DFT results

| Compound | Space group | Case | Method | Remark | Result |
|---|---|---|---|---|---|
| WMo | P4/nmm | - | r2SCAN | - | 450 nm reflectance 56 %; 550 nm reflectance 57 %; 633 nm reflectance 58 %; 650 nm reflectance 57 % |
| rock-salt CdS | Fm-3m | -0.5% [111] uniaxial strain | MS-B86bl | - | energy relative to the unstrained structure 0.217 meV atom⁻¹; applied uniaxial stress (σ > 0 for tension) -0.454 GPa |
| YAM (Y4Al2O9) | - | aluminum vacancy defect, reduced coordinates (0.22, 0.18, 0.63), position 4e | HSE06 | further charges may be stable | E(3+/+) - E_VBM 1.20 eV; E_CBM - E(3+/+) 4.83 eV; E(+/0) - E_VBM 2.02 eV; E_CBM - E(+/0) 4.02 eV; E(0/3-) - E_VBM 2.51 eV; E_CBM - E(0/3-) 3.52 eV |
| La4PdPt3Si4 | C2 | +2% biaxial strain in the (001) plane | r2SCAN | - | longest La bond length in the first coordination shell 3.349 Å; ε_⊥ (normal to the (001) plane) -2.057 % |
| Be2Si2AsP3 | C2 | carbon dopant on a phosphorus site, 2b site (0, 0.23, 0.5), under growth conditions most favorable to the defect | r²SCAN with HSE06 band edges | - | energy of formation for net charge 0 with the electron chemical potential at the VBM 2.33 eV; energy of formation for net charge -1 with the electron chemical potential at the VBM 2.39 eV |
| ScIn2S4 | R-3m | - | r²SCAN+rVV10 | - | bulk modulus K 36 GPa |
| KMnAlO4 | P2/m | - | HSE06 | - | calculated VBM–CBM gap 4.09 eV |
| VSI | Pnma | - | r²SCAN+rVV10 fit to orders | - | magnon band width W_mag (fit to spin configurations) 484 meV; Weiss constant from a fit to ordered spin states 1132 K; T_ord^MFA (total-energy mapping) 1132 K |